With vdW-DF-C09, we obtain for Cd2Zn4S2TeSe3 (Cm) a unit-cell volume of 590.8 Å³ and a number of atoms in the cell of 24.
With DFT (r2SCAN), we obtain for hexagonal SrAuAs (P-6m2) a unit-cell volume of 75.00 Å³ and a number of formula units Z of 1.
With PBE+D3(BJ), we obtain for tetragonal YOI (yttrium oxide iodide) (P4/nmm) a conventional cell volume of 139.4 Å³ and a number of formula units Z of 2.
With SevenNet-l3i5 (machine-learned potential), we obtain for rhombohedral Cd5S4Se (R3m) a cell volume V (hexagonal axes) of 807.5 Å³ and a number of formula units Z of 3.
With MACE-MPA-0 (machine-learned potential), we obtain for CsGeCl3 (R3m) a cell volume V (hexagonal axes, 15 atoms) of 524.7 Å³.
With DFT (r2SCAN), we obtain for rhombohedral Ba3Ir2O9 (R-3c) a cell volume V (hexagonal axes) of 1225 Å³ and a number of atoms in the cell of 84.
With vdW-DF-C09, we obtain for BaSrIrNiO6 (F-43m) a cell volume (40 atoms) of 495.0 Å³.
Calculations on monoclinic Ta5Nb3Co8 (Cm) with DFT-PBEsol yield a volume of the conventional unit cell of 445.3 Å³ and a number of formula units Z of 2.